DFT results

Within r²SCAN+rVV10, BrCa<sub>2</sub>I<sub>3</sub> (P-3m1) is found to have an energy above hull (E<sub>hull</sub>) of 7 meV per atom, a cohesive energy (E<sub>coh</sub>) of 3.67 eV per atom, a density ρ of 3.87 g cm⁻³ and an energy of formation including the spin-orbit interaction of -1.938 eV per atom.
Within r²SCAN+rVV10, C<sub>14</sub>H<sub>22</sub> (P2<sub>1</sub>/c) is found to have an energy above hull (E<sub>hull</sub>) of 66 meV per atom, a cohesive energy (E<sub>coh</sub>) of 4.56 eV per atom and a density ρ of 1.10 g cm⁻³.
FrMnO<sub>12</sub>P<sub>4</sub> (P2<sub>1</sub>) was studied in r²SCAN+U, where its energy above hull (E<sub>hull</sub>) equals 0.0 meV per atom, its density ρ equals 3.74 g cm⁻³ and its energy of formation including the spin-orbit interaction equals -2.400 eV per atom.
Tb2SiO4Se (Pbcm) was studied in r2SCAN (remark: 4f levels left out), where its energy above hull (E<sub>hull</sub>) equals 0.0 meV per atom and its density ρ equals 7.16 g cm⁻³.